DFT results

| Compound | Symmetry | Functional | Result |
|---|---|---|---|
| PrFeSi | P4/nmm | r²SCAN | EFG Vzz (Fe) -0.72 ×10²¹ V/m²; (Vxx − Vyy)/Vzz at the Fe site 0.13; EFG Vzz (Si) 0.95 ×10²¹ V/m²; (Vxx − Vyy)/Vzz at the Si site 0.15 |
| Sc2SbTe | P63/mmc | Meep, on r2SCAN+rVV10 | wire grid polarizer contrast ratio at 365 nm 24.7 dB; wire-grid transmission for the passed polarisation at 365 nm 66 % |